Nb3V5 (Cmmm) by r2SCAN meta-GGA → total magnetic moment per atom 0.00 μ_B/atom
Ta4VMo3 (Pmmm) by r2SCAN meta-GGA → total magnetic moment per atom 0.00 μ_B/atom
Eu4AsS3 (I4/mmm) by r²SCAN+rVV10 → total magnetic moment per atom 3.38 μ_B/atom
RbGdCl4 (P-1) by r²SCAN+rVV10 → total magnetic moment per atom 0.00 μ_B/atom
Hf3TaMn3Fe5 (P3m1) by r2SCAN meta-GGA → total magnetic moment per atom 1.20 μ_B/atom
Na2ZnPtO4 (P2/m) by r2SCAN meta-GGA → total magnetic moment per atom 0.00 μ_B/atom
VCr2Pt8 (Immm), (001) face, d_slab = 11.5 Å by HSE06 hybrid DFT → total magnetic moment per atom 0.74 μ_B/atom
Co2RhSe6 (C2/m) by r2SCAN meta-GGA → total magnetic moment per atom 0.00 μ_B/atom
HgIn2SiSe4S2 (P-4) by r²SCAN+rVV10 → total magnetic moment per atom 0.00 μ_B/atom
CaEuBr4 (P2/m) by r²SCAN+rVV10 → total magnetic moment per atom 1.17 μ_B/atom
Mn3Co3Al5Ge (Cmm2) by PBEsol+SOC → total magnetic moment per atom 0.58 μ_B/atom
Chevrel phase CaMo6S8 by r2SCAN meta-GGA → total magnetic moment per atom 0.00 μ_B/atom
BaRuZnP, (100)-oriented film, thickness ≈ 8 Å, indices referred to the ordered cell, Fe substituted for the outermost Ru by r2SCAN meta-GGA → total magnetic moment per atom 0.24 μ_B/atom
SiAs2Se5 (P-1) by r2SCAN meta-GGA → total magnetic moment per atom 0.00 μ_B/atom
RhAg2F8 (C2/m), (100) face, d_slab = 9.6 Å by AM05 → total magnetic moment per atom 0.15 μ_B/atom
Pb7PdTi16O40 (Amm2) by r²SCANh → total magnetic moment per atom 0.00 μ_B/atom
CaEuSn4 (P2/m) by LDA (VWN) → total magnetic moment per atom 1.16 μ_B/atom
lead(II) carbonate (R3m) by rev-vdW-DF2 → total magnetic moment per atom 0.00 μ_B/atom
Hf3N2 (I4/mmm) by r2SCAN meta-GGA → total magnetic moment per atom 0.00 μ_B/atom
CuCd2GaTe4 (I-42m) by r²SCAN+rVV10 → total magnetic moment per atom 0.00 μ_B/atom
RbTcF6 (R-3m) by r2SCAN meta-GGA → total magnetic moment per atom 0.25 μ_B/atom
BaAg2CuF6 (P21/c) by r2SCAN meta-GGA → total magnetic moment per atom 0.10 μ_B/atom
Ag2CrS2F (P-3m1) by r2SCAN meta-GGA → total magnetic moment per atom 0.00 μ_B/atom
Ac2O2Se (I4/mmm) by r²SCAN+rVV10 → total magnetic moment per atom 0.00 μ_B/atom